Simulation summary

compound; symmetry; functional; cohesive energy with spin-orbit coupling [eV/atom]
IrSiS; #14; DFT (r2SCAN); 5.36
tantalum pentafluoride; #12; r²SCAN+rVV10; 5.54
Hf3O3N2; Cm; DFT (r2SCAN); 7.48
RbScW2O8; P-3m1; DFT (r2SCAN); 6.24
Rb4OsO4; #12; DFT (r2SCAN); 3.87
Hf(O2)(SO4); #62; DFT (r2SCAN); 5.28
NaY2IrO6; #14; DFT (r2SCAN); 5.80
CoPt2Zn; #123; DFT (r2SCAN); 4.45